According to BEEF-vdW, CsYTe3O8 [R-3] has a unit cell volume (hexagonal axes) of 1441 Å³, a number of atoms in the cell of 78 and a volume per atom of 18.48 Å³.